{"formula": "glassy (HfO2)0.821(SiO2)0.154(Al2O3)0.026", "xc": "r2SCAN with HSE06's shift", "remark": "a learned potential made the glass", "computed optical band gap Eg from the Tauc plot [eV]": 5.647, "refractive index at 633 nm": 1.994}
{"formula": "SrCa2Bi2", "sg": "P-3m1", "xc": "r2SCAN + SOC", "VB spin splitting [meV]": 0.00, "linear spin-splitting coefficient for holes [eV Å]": 0.00, "conduction-band spin splitting Δc [meV]": 0.00, "conduction-band spin-splitting constant α [eV Å]": 0.00}
{"formula": "Mg3CdZn3O7", "sg": "R3m", "case": "+1.2% (0001) biaxial strain", "xc": "MACE-MPA-0 (machine-learned potential)", "strain-induced change in total energy [meV/atom]": 2.356, "half-trace of the in-plane stress tensor (compression negative) [GPa]": 2.394}
{"formula": "Mg2BN2I", "sg": "C2/c", "xc": "GGA-PBEsol", "bulk elastic modulus [GPa]": 69}
{"formula": "Zn3TeS2", "sg": "Cc", "xc": "strained cells' levels (r2SCAN, without spin-orbit coupling)", "hole deformation potential Ξh [eV]": 2.0}
{"formula": "Tl3Bi2NpS6", "sg": "C2/m", "xc": "r2SCAN+rVV10", "effective electron mass at 7° to the [10−1] direction [m₀]": 0.17, "electron effective mass along b [m₀]": 0.42, "effective electron mass at 12° to the [101] direction [m₀]": 0.43}
{"formula": "Hf2WC3", "sg": "P-3m1", "xc": "PET-OMat-S (machine-learned potential)", "frequency of the lowest Γ-point optical mode (negative values denote imaginary frequencies) [1/cm]": 82.09}
{"formula": "Mg6PtIn", "sg": "R-3m", "xc": "r²SCAN", "interband part of Im ε(ω) at a photon energy of 0.5 eV": 67, "interband part of Im ε(ω) at a photon energy of 0.75 eV": 46, "interband part of Im ε(ω) at a photon energy of 1 eV": 34, "interband part of Im ε(ω) at a photon energy of 1.25 eV": 32, "interband part of Im ε(ω) at a photon energy of 1.5 eV": 49, "interband part of Im ε(ω) at a photon energy of 2 eV": 25}
{"formula": "beta-strontium cyanamide", "case": "at the r2SCAN geometry", "xc": "HSE06 with spin-orbit coupling", "computed min. direct gap [eV]": 5.36}
{"formula": "Ca2La4Ni3N6", "sg": "Immm", "xc": "r²SCAN", "ρ [g cm⁻³]": 5.98, "E_coh [eV/atom]": 5.26, "electronic density of states at the Fermi level N(EF) [per eV per atom]": 0.40}
{"formula": "TiPtS2Se2", "sg": "P-3m1", "case": "-1.5% (11-20) biaxial strain", "xc": "r2SCAN+rVV10", "strain-induced change in total energy [meV/atom]": 2.715, "half-trace of the in-plane stress tensor (compression negative) [GPa]": -1.417}
{"formula": "α-zirconium nitride chloride", "xc": "r2SCAN+D3(BJ)", "cell length a [Å]": 3.535, "cell parameter along the b axis [Å]": 4.120, "c-axis lattice parameter [Å]": 8.065, "ρ [g cm⁻³]": 3.978, "mean nearest-neighbor separation [Å]": 2.297}
{"formula": "K2AgNbS4", "sg": "Fddd", "case": "p-type conduction", "xc": "r2SCAN + SOC", "thermopower at 300 K for a doping level of 1e+18 cm⁻³ [uV/K]": 616, "thermopower at 300 K for a doping level of 1e+19 cm⁻³ [uV/K]": 418, "thermopower at 300 K for a doping level of 1e+20 cm⁻³ [uV/K]": 226, "thermopower at 300 K for a doping level of 1e+21 cm⁻³ [uV/K]": 77}
{"formula": "NiW2O7", "sg": "C2/c", "xc": "r2SCAN+U+rVV10", "remark": "the magnetic order is undecided", "magnetic moment per atom [μ_B/atom]": 0.20}
{"formula": "HfTa on a-SiO2", "xc": "r²SCAN", "remark": "a learned potential made the glass", "effective work function [eV]": 3.80, "electrode work function (WF) after interface cleavage [eV]": 3.41, "work of separation with slabs frozen at the interface geometry [J m-2]": 3.15}
{"formula": "gamma-yttrium disilicate", "case": "Co at an interstitial site (Co_i)", "xc": "r2SCAN, against HSE06's band edges", "donor depth below Ec [eV]": 1.73, "acceptor level above the VBM [eV]": 5.39, "min(ET − EV, EC − ET) for the deepest defect level [eV]": 2.94}